Calculated properties

Nb₄CoGe [P4/mcc] by r2SCAN -> unscreened plasma energy of the conduction electrons 2.29 eV, smallest principal Drude plasma energy ħω_p 2.23 eV, energy of the lowest-lying plasmon 19.57 eV, solar-weighted absorptance of an optically thick sample 41 %, fraction of daylight transmitted by a 10-nm-thick film 16 %, width of the energy range where the principal components of Re ε differ in sign 0.00 eV
PbCrO₃ [Pm3̄m] by r2SCAN+U -> unscreened plasma energy of the conduction electrons 2.65 eV, energy of the lowest-lying plasmon 1.39 eV, above-plasmon transparency window width 0.00 eV, solar-weighted absorptance of an optically thick sample 69 %, fraction of daylight transmitted by a 10-nm-thick film 82 %, mean interband ε″ (800–2500 nm) 9.4
Mg₅Au₂Ga [Pbam] by r2SCAN -> unscreened plasma energy of the conduction electrons 5.15 eV, smallest principal Drude plasma energy ħω_p 4.77 eV, energy of the lowest-lying plasmon 11.82 eV, Q_LSP (−ε′/ε″) at 633 nm 1.2, solar-weighted absorptance of an optically thick sample 20 %, fraction of daylight transmitted by a 10-nm-thick film 19 %
CdPaI₂F₆ [Cmmm] by r2SCAN+rVV10 -> unscreened plasma energy of the conduction electrons 3.14 eV, smallest principal Drude plasma energy ħω_p 0.00 eV, energy of the lowest-lying plasmon 3.15 eV, onset of interband transitions 6.02 eV, above-plasmon transparency window width 2.87 eV, solar-weighted absorptance of an optically thick sample 65 %